Calculated properties

Task: estimate the r²SCAN result for YTaCo2Sb2 (Pmn21).
Answer: mean electron effective mass 1.40 electron masses

Q: What does PET-OMat-S (machine-learned potential) give for MnNiSe3 (R-3) (remark: without LO-TO splitting)?
A: The highest zone-center phonon frequency is 232 cm⁻¹.

Q: What does r2SCAN+rVV10 with HSE06 band edges give for the cubic RbF(100)/tetragonal BaHfN2(001) heterojunction, lattice match 2?
A: The valence offset (film less substrate) is -5.79 eV and the conduction offset (film less substrate) is -0.194 eV.

Q: What does r2SCAN+rVV10 give for HfNa2Te3 (C2/m)?
A: The energy above hull is 0.0 meV/atom, the cohesive energy is 3.84 eV/atom, the density is 5.76 g/cm³ and the formation energy with spin-orbit coupling is -1.085 eV/atom.

Q: What does r²SCAN give for Ca2Co3Au (R-3m) (+1% biaxial strain in the (10-10) plane)?
A: The lowest optical phonon at the zone centre (negative if imaginary) is 107.6 cm⁻¹.

Q: What does r2SCAN+rVV10 give for Sr3Pm2UP6 (C2/m)?
A: The hole mass (normal to the bc plane) is 0.77 m_e, the hole mass (along b) is 1.6 m_e and the hole mass (along c) is 1.9 m_e.

Task: estimate the r2SCAN+U result for the (10-11) facet of NiSr4O6 (R-3c) (terminated by half a layer of Ni over O, from the bulk band edges).
Answer: surface ionization energy 5.27 eV

Task: estimate the r2SCAN with spin–orbit coupling result for electrons in BiGa2S4 (P4/nnc).
Answer: Seebeck coefficient at 900 K (doping 1e+18 per cm³) -715 μV/K, Seebeck coefficient at 900 K (doping 1e+19 per cm³) -517 μV/K, Seebeck coefficient at 900 K (doping 1e+20 per cm³) -317 μV/K and Seebeck coefficient at 900 K (doping 1e+21 per cm³) -106 μV/K